Calculated properties

Compound & Space group & Case & Functional & Mean atomic volume [Å^3/atom] \\
\hline
CuF$_2$Li & R$\bar{3}$m & - & r2SCAN & 10 \\
Br$_8$CsSbZn$_2$ & R$\bar{3}$ & - & r2SCAN+rVV10 & 32 \\
Pd$_6$Pr$_3$Sb$_5$ & Pmmn & - & r2SCAN & 22 \\
C6H2B2Cl2Te4 & P-1 & at 2 GPa & r2SCAN+D3(BJ) & 18 \\
CsNaLa2Th5Sb8 & P3m1 & - & r2SCAN+rVV10 & 35 \\
PdPtTiZn & I$\bar{4}$m2 & - & BLYP & 16 \\
La4Pt2Zn3Ag3 & Fmm2 & - & SCAN+rVV10 & 23 \\
Ba$_5$Hf$_4$O$_{13}$ & I4/mmm & - & r2SCAN & 15 \\
BaMg3Al2Si2O10F2 & P-1 & - & r2SCAN & 12 \\
Ge$_2$MoSi$_2$Ta & Amm2 & - & rev-vdW-DF2 & 15 \\
SiC2P4 & Pn-3m & - & LDA & 49 \\
Cd4Hg2SeTe5 & Cm & at 2 GPa & PET-OMat-S (machine-learned potential) & 34 \\
Rb2CoNp3O12 & P1 & - & r2SCAN+U & 17 \\
MoTi$_5$ & Amm2 & - & r2SCAN & 17 \\
Ba$_4$FeIr$_2$O$_{10}$ & Cmc2$_1$ & - & r2SCAN+U & 15 \\
Li3AsSe4 & Pmn21 & - & r2SCAN & 24 \\
PdRhZr$_4$ & Cmmm & - & r2SCAN & 20 \\
C$_6$Eu$_3$Fe$_2$ & P6$_3$/m & - & PBE+U & 14 \\
C$_{11}$H$_{14}$ClN$_3$O$_3$S & P$\bar{1}$ & - & r2SCAN+rVV10 & 10 \\
ordered CaCuSb$_{0.25}$As$_{0.75}$ & I4mm & at a pressure of 10 GPa & r2SCAN & 18 \\
KRhSe$_2$ & R$\bar{3}$m & ε_[0001] = +1%, uniaxial & PBEsol & 22 \\
Ge$_3$Se$_2$Te & P3m1 & - & rev-vdW-DF2 & 25 \\
CH$_2$Br$_2$ & C2/c & - & rVV10 & 18 \\
Ba$_8$O$_{14}$PtSi$_2$ & C2/m & - & r2SCAN & 17 \\